Within r2SCAN, ScRuPdAl (P4mm) is found to have an orbital-resolved DOS at E_F for Sc 3d (eV⁻¹ per Sc atom) of 0.30, an orbital-resolved DOS at E_F for Ru 4d (eV⁻¹ per Ru atom) of 0.18, an orbital-resolved DOS at E_F for Pd 4d (eV⁻¹ per Pd atom) of 0.11 and an orbital-resolved DOS at E_F for Al 3p (eV⁻¹ per Al atom) of 0.21. Ru3IrO8 (Immm) was studied in r2SCAN, where its average on-site force constant of Ru equals 480 N/m, its average on-site force constant of Ir equals 636 N/m and its average on-site force constant of O equals 271 N/m. SrCaPd2Au8 (Imm2) was studied in HSE06, where its electronic density of states near the Fermi level (within about 0.4 eV) equals 0.234 states/eV per atom and its formation energy referenced to the P-6m2 phases of SrPdAu4 and CaPdAu4 equals -1.155 meV per atom. Within SevenNet-l3i5 (machine-learned potential), Cs5HF4 (C2/m) is found to have an average volume per atom of 29.6 A^3/atom.